First-principles data

Compound  Symmetry  Functional  Result
NaLuO2  P63/mmc  r²SCAN+rVV10  volume of the unit cell 104.5 Å³; number of atoms in the cell 8
Ba3Ni2O6  I4/mmm  r²SCAN+U  volume of the unit cell (22 atoms) 334.0 Å³; volume per atom 15.18 Å³
HfIn2  Cmcm  r2SCAN  volume of the unit cell (12 atoms) 266.3 Å³
Ag4Cr5V3Se16  P2/m  r²SCAN+rVV10  volume of the unit cell (28 atoms) 601.2 Å³
YAgTe2  P3m1  PET-MAD-S 1.6+D3(BJ) (machine-learned potential)  volume of the unit cell 124.5 Å³; number of formula units Z 1
Na3Al(PO4)2  P-4c2  r²SCAN+rVV10  volume of the unit cell 387.0 Å³; number of atoms in the cell 28; volume per atom 13.82 Å³
TiTa2Si6  C222  PBEsol  volume of the unit cell (Z = 2) 254.7 Å³; volume per atom 14.15 Å³
lithium hafnium chloride (Li2HfCl6)  P-31m  r²SCAN+D3(BJ)  volume of the unit cell (9 atoms) 200.6 Å³